Compound & Space group & Functional & Result \\
\hline
V2O5 & P4/nmm & DFT-HSE06 & unit cell volume 196.4 Å³; number of atoms in the cell 14; volume per atom 14.03 Å³ \\
MgTaCu2 & Pmmm & DFT (LDA) & unit-cell volume (Z = 1) 56.73 Å³ \\